Simulation summary

Compound; Symmetry; System; Functional; Calculated E_gap [eV]
Hg₂GeO₄; Fddd, No. 70; -; r2SCAN+rVV10; 1.38
Ag₂KCsTe₂; P-3m1, No. 164; -; HSE; 1.50
LaCsSi₂O₆; P4/mmm, No. 123; keeping the CsLaGe₂O₆ lattice; LDA; 0.25
ZrPSe; Immm, No. 71; -; r²SCAN; 0.00
rock-salt CrN; Fm-3m; -; r²SCAN; 0.29
Zn₅Mg₃S₆Se₂; P3m1, No. 156; -; M08-HX; 5.25
Al₂InNAs₂; I-4m2, No. 119; (001) in-plane biaxial strain of +2%; HSE; 0.60
GaFe; P4/mmm, No. 123; -; r²SCAN; 0.00
Au₃Rb₃Cl₈; C2/c, No. 15; -; HSE; 0.99
TlFe2PdCl8; C2/m; -; r2SCAN+U+rVV10; 0.83
CaSr₄Te₅; R-3m, No. 166; keeping the Ba₄CaTe₅ lattice; GW (G₀W₀@HSE06); 3.13
AlLuH₆; R-3m, No. 166; -; r²SCAN; 2.46
TiCoAgAl; I-4m2; -; r²SCAN; 0.00
Hg3RuO2F6; P-3m1; -; HSE; 2.48
Pu₂FrCl₆; C2/m, No. 12; -; HSE; 0.63
ZrScN; P3m1, No. 156; -; HSE; 0.00